Simulation summary

compound	symmetry	theory	electronic permittivity by r2SCAN
BeSi2S	R3m	r2SCAN	8.66
Na2S3 (disodium trisulfide)	Cmcm	r2SCAN	4.28
Mg2TaN3	Cmcm	r2SCAN	5.63
Si2ON2 (disilicon dinitride oxide)	Cmc21	r2SCAN	3.20
stannite CuZn2GaSe4	I-42m	r2SCAN	7.67
MgBe2Te3	Cmc21	r2SCAN	6.25
K2CaPbO4	P2/m	r2SCAN	3.80
ZnWO4	P2/c	r2SCAN	4.90
LiAcMo6Se6S2	P1	r2SCAN	11.80
Ge8Se7S	P-1	r2SCAN	12.39
SrCaSn	Pnma	r2SCAN	13.09
CaSb4O8	P-1	r2SCAN	5.22